First-principles data

- AgInGaSn (space group No. 25): r²SCAN spectral width of the hyperbolic regime 0.00 eV, average interband contribution to Im(ε) in the 800–2500 nm range 64
- Ca₂MgRh₂ (space group No. 127), (100) surface plane, thickness t = 13.9 Å: LDA (remark: doubtful: it includes the strain energy of another functional's geometry) surface energy 1.25 J m-2
- LiTaO₂ (space group No. 194): r²SCAN thermal pressure slope ∂Pth/∂T along a at 300 K 5.3 MPa/K, compressive thermal stress along b per unit temperature rise in a fixed cell at 300 K 5.3 MPa/K, thermal pressure coefficient along the c axis at 300 K 5.3 MPa/K
- NaAlAs₂O₇ (space group No. 14): r²SCAN shear modulus 50.7 GPa, tensile modulus 129 GPa, Poisson's ratio 0.27, density 4.03 g/cm^3, bulk modulus B 88.6 GPa, universal anisotropic index 0.51; vs observed: NaAlAs2O7 (monoclinic): density 4.05 g/cm³ (X-ray density)
- Mn₆TeO₁₂ (space group No. 148): r²SCAN largest atomic magnetic moment 3.34 μ_B, volume magnetization μ0M 1.43 T, min(E_non-FM) − EFM 6 meV per magnetic atom
- K₃HoSi₂O₇ (space group No. 193): PBE0 (remark: 4f levels left out) calculated lowest direct bandgap 6.08 eV, bandgap calculated with spin–orbit coupling (SOC) 6.08 eV
- ordered CdTe₀.₅Se₀.₅ (space group No. 122): r²SCAN+rVV10 convex hull distance ΔE_hull 7 meV/atom, atomisation energy per atom 2.58 eV/atom, density 5.71 g/cm^3, energy of formation including the spin-orbit interaction -0.609 eV/atom
- RbLaZnS₃ (space group No. 63): r²SCAN+rVV10 shifted to the HSE06 gap n(0) 2.15, optical dielectric constant 4.60, refractive index at 589 nm 2.24, birefringence in the long-wavelength limit 0.118, refractive-index anisotropy at 589 nm 0.138, Abbe number Vd 17